Calculated properties

When NaCdBr3 in R-3 is calculated with r²SCAN, the G_VRH is 9.14 GPa, the isotropic Young's modulus in the Voigt–Reuss–Hill (VRH) scheme is 24.49 GPa, the single-crystal elastic constant C11 is 39.95 GPa, the single-crystal elastic constant C12 is 21.43 GPa and the single-crystal elastic constant C13 is 18.16 GPa. We ran HSE06 on CSScY in P-6m2 and found that its G_VRH is 84.19 GPa, its isotropic Young's modulus in the Voigt–Reuss–Hill (VRH) scheme is 205.4 GPa, its single-crystal elastic constant C11 is 233.3 GPa, its single-crystal elastic constant C12 is 73.03 GPa, its single-crystal elastic constant C13 is 55.75 GPa and its single-crystal elastic constant C33 is 264.2 GPa. We ran PET-MAD-S 1.6 (machine-learned potential) on CuGaMg4 in I422 and found that its G_VRH is 26.53 GPa, its isotropic Young's modulus in the Voigt–Reuss–Hill (VRH) scheme is 68.20 GPa, its single-crystal elastic constant C11 is 75.30 GPa, its single-crystal elastic constant C12 is 43.90 GPa, its single-crystal elastic constant C13 is 36.94 GPa and its single-crystal elastic constant C33 is 91.04 GPa. When C2SZr3 in P63/mmc is calculated with MACE-MPA-0 (machine-learned potential), the G_VRH is 133.2 GPa, the isotropic Young's modulus in the Voigt–Reuss–Hill (VRH) scheme is 326.4 GPa, the single-crystal elastic constant C11 is 377.7 GPa, the single-crystal elastic constant C12 is 109.0 GPa, the single-crystal elastic constant C13 is 115.7 GPa and the single-crystal elastic constant C33 is 347.8 GPa. We ran MACE-MPA-0 (machine-learned potential) on Al3BCo6Y2 in P-6m2 and found that its G_VRH is 61.21 GPa, its isotropic Young's modulus in the Voigt–Reuss–Hill (VRH) scheme is 157.0 GPa, its single-crystal elastic constant C11 is 180.9 GPa, its single-crystal elastic constant C12 is 66.03 GPa, its single-crystal elastic constant C13 is 94.52 GPa and its single-crystal elastic constant C33 is 230.6 GPa. When CuHfTi in P4/nmm is calculated with MACE-MPA-0 (machine-learned potential), the G_VRH is 47.37 GPa, the isotropic Young's modulus in the Voigt–Reuss–Hill (VRH) scheme is 124.8 GPa, the single-crystal elastic constant C11 is 180.8 GPa, the single-crystal elastic constant C12 is 66.22 GPa, the single-crystal elastic constant C13 is 99.47 GPa and the single-crystal elastic constant C33 is 133.5 GPa. We ran EAM (force field) on AlCuPt2W2 in P4mm (superlattice with a 1 + 1 repeat) and found that its G_VRH is 38.27 GPa, its isotropic Young's modulus in the Voigt–Reuss–Hill (VRH) scheme is 105.0 GPa, its highest Gamma-point phonon wavenumber of the calculated cell is 265.7 cm-1, its ν_VRH is 0.372, its longitudinal sound velocity vl (polycrystalline) is 3.493 km/s and its aggregate shear-wave velocity VS is 1.579 km/s. When Al2Ga2STe5 in Cm is calculated with MACE-MPA-0+D3(BJ) (machine-learned potential), the G_VRH is 15.43 GPa, the isotropic Young's modulus in the Voigt–Reuss–Hill (VRH) scheme is 39.89 GPa and the ν_VRH is 0.292. When CsH6KRbRh in P3m1 is calculated with PBEsol, the G_VRH is 6.47 GPa, the isotropic Young's modulus in the Voigt–Reuss–Hill (VRH) scheme is 16.26 GPa, the single-crystal elastic constant C11 is 22.62 GPa, the single-crystal elastic constant C12 is 6.19 GPa and the single-crystal elastic constant C13 is 0.55 GPa. We ran PET-OMat-S (machine-learned potential) on C2MgPTi4 in P-6m2 and found that its G_VRH is 61.73 GPa, its isotropic Young's modulus in the Voigt–Reuss–Hill (VRH) scheme is 156.3 GPa, its single-crystal elastic constant C11 is 226.8 GPa, its single-crystal elastic constant C12 is 65.57 GPa, its single-crystal elastic constant C13 is 55.93 GPa and its single-crystal elastic constant C33 is 197.0 GPa. When B2Ge3P2Si in C2 is calculated with MACE-MPA-0 (machine-learned potential), the G_VRH is 48.48 GPa, the isotropic Young's modulus in the Voigt–Reuss–Hill (VRH) scheme is 127.4 GPa, the highest Gamma-point phonon wavenumber of the calculated cell is 493.1 cm-1, the ΔE_mix vs. I-42d BSi2P and I-42d BGe2P is -4.608 meV/atom, the ν_VRH is 0.314 and the Vickers hardness HV from an empirical formula is 7.321 GPa. When CuRuSrZn in R3m is calculated with PET-OMat-S (machine-learned potential), the G_VRH is 24.28 GPa, the isotropic Young's modulus in the Voigt–Reuss–Hill (VRH) scheme is 63.65 GPa, the single-crystal elastic constant C11 is 129.2 GPa, the single-crystal elastic constant C12 is 59.50 GPa, the single-crystal elastic constant C13 is 17.31 GPa and the single-crystal elastic constant C33 is 84.62 GPa. When titanium orthosilicate (TiSiO4) in P2/c is calculated with PBEsol, the G_VRH is 131.0 GPa, the isotropic Young's modulus in the Voigt–Reuss–Hill (VRH) scheme is 336.8 GPa, the ν_VRH is 0.286, the longitudinal sound velocity vl (polycrystalline) is 10.02 km/s and the aggregate shear-wave velocity VS is 5.486 km/s. We ran HSE06 on ordered InP0.75Sb0.25 in R3m and found that its G_VRH is 30.49 GPa, its isotropic Young's modulus in the Voigt–Reuss–Hill (VRH) scheme is 78.27 GPa, its single-crystal elastic constant C11 is 106.0 GPa, its single-crystal elastic constant C12 is 40.16 GPa, its single-crystal elastic constant C13 is 33.25 GPa and its single-crystal elastic constant C33 is 117.5 GPa.